Computed values

r²SCAN gives HfAgYS4 (Imma, orthorhombic) a band-gap shift per unit pressure of -48.3 meV/GPa, a computed band-gap deformation potential dE_g/d ln V of 3.27 eV, a computed derivative of the smallest direct gap with respect to ln V of 3.27 eV and a bulk modulus under hydrostatic loading of 67.7 GPa.
r²SCAN+rVV10 gives SiSe2 (I4/mcm, tetragonal) a band-gap shift per unit pressure of -313 meV/GPa, a computed band-gap deformation potential dE_g/d ln V of 3.04 eV, a computed derivative of the smallest direct gap with respect to ln V of 3.04 eV and a bulk modulus under hydrostatic loading of 9.7 GPa.
r²SCAN predicts that B2AsP (P-4m2) has a band-gap shift per unit pressure of -7.0 meV/GPa, a computed band-gap deformation potential dE_g/d ln V of 1.08 eV, a computed derivative of the smallest direct gap with respect to ln V of 1.07 eV and a bulk modulus under hydrostatic loading of 155 GPa.
r²SCAN+rVV10 predicts that Sc2GeTe4 (C2/m, monoclinic) has a band-gap shift per unit pressure of -44.7 meV/GPa, a computed band-gap deformation potential dE_g/d ln V of 1.91 eV, a computed derivative of the smallest direct gap with respect to ln V of 1.80 eV and a bulk modulus under hydrostatic loading of 42.8 GPa.
r²SCAN+rVV10 gives C12H16AuNS (P-1, triclinic) a band-gap shift per unit pressure of -80.7 meV/GPa, a computed band-gap deformation potential dE_g/d ln V of 0.86 eV, a computed derivative of the smallest direct gap with respect to ln V of 0.74 eV and a bulk modulus under hydrostatic loading of 10.7 GPa.
r²SCAN predicts that GdLiSe2 (R-3m, rhombohedral) has a band-gap shift per unit pressure of -98.9 meV/GPa, a computed band-gap deformation potential dE_g/d ln V of 4.15 eV, a computed derivative of the smallest direct gap with respect to ln V of 4.18 eV, a fractional change in magnetic moment per fractional change in volume of 0.01 and a bulk modulus under hydrostatic loading of 42.0 GPa.
r²SCAN+rVV10 predicts that Ba2Ca2BiSbSe (I4mm) has a band-gap shift per unit pressure of -49.8 meV/GPa, a computed band-gap deformation potential dE_g/d ln V of 1.77 eV, a computed derivative of the smallest direct gap with respect to ln V of 1.71 eV and a bulk modulus under hydrostatic loading of 35.4 GPa.
r²SCAN predicts that Sn2PdRuTa2 (I-42d, tetragonal) has a band-gap shift per unit pressure of 4.4 meV/GPa, a computed band-gap deformation potential dE_g/d ln V of -0.75 eV, a computed derivative of the smallest direct gap with respect to ln V of 0.08 eV and a bulk modulus under hydrostatic loading of 171 GPa.
r²SCAN gives RuTmSr2O6 (P21/c, monoclinic) (remark: 4f levels left out; 4f moments left out) a band-gap shift per unit pressure of -5.1 meV/GPa, a computed band-gap deformation potential dE_g/d ln V of 0.79 eV, a computed derivative of the smallest direct gap with respect to ln V of 0.68 eV, a fractional change in magnetic moment per fractional change in volume of 0.11 and a bulk modulus under hydrostatic loading of 157 GPa.
r²SCAN+rVV10 gives ordered GeSe0.5S0.5 (P21/m, monoclinic) a band-gap shift per unit pressure of -53.5 meV/GPa, a computed band-gap deformation potential dE_g/d ln V of 1.42 eV, a computed derivative of the smallest direct gap with respect to ln V of 1.42 eV and a bulk modulus under hydrostatic loading of 26.5 GPa.
r²SCAN gives double perovskite ReSr2LiO6 (Fm-3m, cubic) a band-gap shift per unit pressure of -1.0 meV/GPa, a computed band-gap deformation potential dE_g/d ln V of 0.10 eV, a computed derivative of the smallest direct gap with respect to ln V of -0.04 eV and a bulk modulus under hydrostatic loading of 105 GPa.
r²SCAN gives FeTaAs (F-43m, cubic) a band-gap shift per unit pressure of -0.8 meV/GPa, a computed band-gap deformation potential dE_g/d ln V of 0.17 eV, a computed derivative of the smallest direct gap with respect to ln V of -1.77 eV and a bulk modulus under hydrostatic loading of 213 GPa.
r²SCAN gives HfBa4O6 (R-3c, rhombohedral) a band-gap shift per unit pressure of 20.5 meV/GPa, a computed band-gap deformation potential dE_g/d ln V of -1.70 eV, a computed derivative of the smallest direct gap with respect to ln V of -1.70 eV and a bulk modulus under hydrostatic loading of 83.2 GPa.
r²SCAN predicts that LiCeF5 (I41/a) has a band-gap shift per unit pressure of 2.2 meV/GPa, a computed band-gap deformation potential dE_g/d ln V of -0.13 eV, a computed derivative of the smallest direct gap with respect to ln V of -0.73 eV and a bulk modulus under hydrostatic loading of 57.7 GPa.
r²SCAN predicts that AgAuGa2S4 (I-4) has a band-gap shift per unit pressure of 46.6 meV/GPa, a computed band-gap deformation potential dE_g/d ln V of -3.45 eV, a computed derivative of the smallest direct gap with respect to ln V of -3.45 eV and a bulk modulus under hydrostatic loading of 73.9 GPa.
r²SCAN predicts that Cu3PSe2S2 (Pmn21) has a band-gap shift per unit pressure of 50.0 meV/GPa, a computed band-gap deformation potential dE_g/d ln V of -3.93 eV, a computed derivative of the smallest direct gap with respect to ln V of -3.93 eV and a bulk modulus under hydrostatic loading of 78.6 GPa.
r²SCAN gives Cu7LaO12 (Im-3, cubic) a band-gap shift per unit pressure of 1.9 meV/GPa, a computed band-gap deformation potential dE_g/d ln V of -0.39 eV, a computed derivative of the smallest direct gap with respect to ln V of -1.26 eV, a fractional change in magnetic moment per fractional change in volume of 0.18 and a bulk modulus under hydrostatic loading of 202 GPa.
r²SCAN predicts that MgP2 (P21/c) has a band-gap shift per unit pressure of 15.4 meV/GPa, a computed band-gap deformation potential dE_g/d ln V of -0.83 eV and a bulk modulus under hydrostatic loading of 54.2 GPa.
r²SCAN+U gives MoZnF6 (C2/m, monoclinic) a band-gap shift per unit pressure of -18.6 meV/GPa, a computed band-gap deformation potential dE_g/d ln V of 0.58 eV, a computed derivative of the smallest direct gap with respect to ln V of 0.51 eV, a fractional change in magnetic moment per fractional change in volume of 0.02 and a bulk modulus under hydrostatic loading of 31.3 GPa.
r²SCAN gives Ca5Ge2As6 (Pbam, orthorhombic) a band-gap shift per unit pressure of 23.5 meV/GPa, a computed band-gap deformation potential dE_g/d ln V of -1.17 eV, a computed derivative of the smallest direct gap with respect to ln V of -1.15 eV and a bulk modulus under hydrostatic loading of 49.8 GPa.
r²SCAN gives ZnCu2Sr2O2S2 (I4/mmm, tetragonal) a band-gap shift per unit pressure of 20.5 meV/GPa, a computed band-gap deformation potential dE_g/d ln V of -1.73 eV, a computed derivative of the smallest direct gap with respect to ln V of -7.23 eV and a bulk modulus under hydrostatic loading of 84.4 GPa.
r²SCAN+rVV10 gives BiAsTe3 (P21/m) a band-gap shift per unit pressure of -55.9 meV/GPa, a computed band-gap deformation potential dE_g/d ln V of 1.62 eV, a computed derivative of the smallest direct gap with respect to ln V of 1.67 eV and a bulk modulus under hydrostatic loading of 28.9 GPa.
r²SCAN gives Gd2TeO6 (P212121, orthorhombic) a band-gap shift per unit pressure of 36.4 meV/GPa, a computed band-gap deformation potential dE_g/d ln V of -4.98 eV, a computed derivative of the smallest direct gap with respect to ln V of -5.34 eV, a fractional change in magnetic moment per fractional change in volume of 0.01 and a bulk modulus under hydrostatic loading of 137 GPa.
r²SCAN predicts that Lu5Ru2O12 (C2/m) has a band-gap shift per unit pressure of 1.5 meV/GPa, a computed band-gap deformation potential dE_g/d ln V of -0.27 eV, a computed derivative of the smallest direct gap with respect to ln V of -0.29 eV, a fractional change in magnetic moment per fractional change in volume of 0.26 and a bulk modulus under hydrostatic loading of 183 GPa.